First-principles data

We ran r2SCAN on Sc5Ga2Sb2 (space group Cmce) and found that its unit-cell volume (36 atoms) is 799.9 Å³.